Q: What does DFT (r2SCAN) give for a crystalline MoC gate electrode on a-Al₂O₃, interfacial oxygen 7 nm⁻² (remark: a learned potential made the glass)?
A: The metal work function after separation from the dielectric is 5.490 eV.

Task: estimate the hybrid DFT (HSE06) result for a substitutional Zr impurity at the Sc site in pyrochlore Sc₂Si₂O₇.
Answer: charge-state transition level (1+/0) referenced to the VBM 4.73 eV, charge-state transition level (1+/0) under the CBM 0.94 eV, charge-state transition level (0/1-) referenced to the VBM 5.07 eV and charge-state transition level (0/1-) under the CBM 0.61 eV